At the r²SCAN+rVV10 level, F6GeH10N4 (P21/c) shows a unit cell volume of 323.8 Å³ and a number of formula units Z of 2.

According to DFT-PBEsol, CMn2ScSi2Y (Cm) has a cell volume V (14 atoms) of 202.3 Å³.

At the DFT-PBEsol level, Nb3Ru (P4/mmm) shows a cell volume V (4 atoms) of 65.88 Å³.

According to DFT-r2SCAN, LaN3Sc2 (C2/m) has a cell volume V of 972.7 Å³ and a number of atoms in the cell of 72.

At the r²SCAN+rVV10 level, C12H8B2Br2O2 (P21/c) shows a unit cell volume (52 atoms) of 569.4 Å³.

At the DFT-PBEsol level, PdTe2 (P-3m1) shows a unit cell volume of 71.72 Å³ and a number of atoms in the cell of 3.

At the DFT-HSE06 level, Zr3Ti3Si2P (P-62m) shows a volume of the unit cell (Z = 1) of 152.7 Å³ and a volume per atom of 16.97 Å³.

At the DFT-PBEsol level, Sn (Cmcm) shows a cell volume V (24 atoms) of 903.6 Å³.

At the DFT-r2SCAN level, BaNi(CO3)2 (R-3c) shows a volume of the unit cell (hexagonal axes, Z = 6) of 732.6 Å³.

According to DFT-PBEsol, B2GaN2P (P3m1) has a conventional cell volume of 116.0 Å³ and a number of atoms in the cell of 12.

At the DFT-r2SCAN level, CaGa5Ir2 (Immm) shows a cell volume of 286.7 Å³ and a number of formula units Z of 2.

At the DFT-r2SCAN level, NaPtAs (P4/nmm) shows a unit cell volume (Z = 2) of 126.0 Å³.

According to AM05, MnPd3Ti4 (P4/mmm) has a unit cell volume of 115.7 Å³ and a number of formula units Z of 1.

At the DFT-r2SCAN level, AsO4Sb (Pnna) shows a conventional cell volume of 303.7 Å³ and a number of formula units Z of 4.

According to DFT-HSE06, Fe2Mg2Y (I4/mmm) (remark: doubtful) has a unit-cell volume (10 atoms) of 213.8 Å³.

According to GFN1-xTB (tight binding), As3Ga5NP (Cm) has a cell volume (Z = 2) of 420.4 Å³.